Simulation summary

PBEsol run on Hg3Zn3STe5 (P3m1) finished: volume of the unit cell (Z = 1) = 356.3 Å³
r2SCAN+rVV10 run on LaSnBi2 (P4/mmm) finished: unit cell volume (Z = 1) = 118.8 Å³
HSE12s run on Sn5C4O (R-3m) finished: volume of the conventional unit cell (hexagonal axes) = 410.1 Å³, number of atoms in the cell = 30
LDA run on ZnGeN2 (zinc germanium dinitride) (P-6m2) finished: unit-cell volume (4 atoms) = 48.86 Å³
PBEsol run on Hg3SSe2 (P31m) finished: unit cell volume (12 atoms) = 331.8 Å³
r2SCAN run on NiIr2 (Immm) finished: unit cell volume = 78.24 Å³, number of atoms in the cell = 6
PBEsol run on In5AlN3P3 (P3m1) finished: unit cell volume = 230.6 Å³, number of formula units Z = 1
LDA+U run on CuO (copper(II) oxide) (Fm-3m) finished: unit cell volume (8 atoms) = 68.15 Å³
rev-vdW-DF2 run on Hf4PtPd (P4/mmm) finished: unit cell volume (6 atoms) = 115.4 Å³
r2SCAN run on NdPt (Cmcm) finished: unit cell volume (Z = 4) = 192.8 Å³, volume per atom = 24.10 Å³
r2SCAN run on Mg2Sb2O7 (Fd-3m) finished: volume of the unit cell (Z = 8) = 1021 Å³
PET-OMAD-S (machine-learned potential) run on MgZn8 (I4/mmm) finished: conventional cell volume (Z = 2) = 263.7 Å³, volume per atom = 14.65 Å³
Stillinger-Weber (force field) run on ZnSe (R3m) finished: unit cell volume (hexagonal axes, 24 atoms) = 546.6 Å³
r2SCAN run on Sr3AuGa3Ge2 (P-62m) finished: unit cell volume = 211.8 Å³, number of formula units Z = 1
r2SCAN+U run on RaCrSi2O6 (P4/mmm) finished: unit cell volume = 297.4 Å³, number of atoms in the cell = 20, volume per atom = 14.87 Å³
PBEsol run on Rb3CoF6 (rubidium hexafluorocobaltate(III)) (I4/mmm) finished: unit cell volume = 378.6 Å³, number of atoms in the cell = 20, volume per atom = 18.93 Å³
r2SCAN+rVV10 run on Ge6H12N3OP (R3m) finished: unit cell volume (hexagonal axes) = 911.3 Å³, number of formula units Z = 3
r2SCAN+U run on Mn2TiO2F4 (P4_2nm) finished: unit cell volume (18 atoms) = 220.3 Å³
r2SCAN run on AgCuAu2Sn2 (Cmcm) finished: unit-cell volume = 461.2 Å³, number of formula units Z = 4, volume per atom = 19.22 Å³
LDA run on Hg5ZnSe5Te (Pmm2) finished: cell volume = 338.2 Å³, number of formula units Z = 1
r2SCAN run on PtHgSi (F-43m) finished: unit cell volume = 234.2 Å³, number of atoms in the cell = 12
r2SCAN run on CsRbCa2HfNb2O10 (P2_1/c) finished: unit cell volume (Z = 4) = 994.8 Å³
r2SCAN run on GaAl2InPAs3 (Pm) finished: cell volume V = 187.8 Å³, number of formula units Z = 1, volume per atom = 23.47 Å³
PBEsol run on BeS (beryllium sulphide) (P4_2/mnm) finished: cell volume (8 atoms) = 118.5 Å³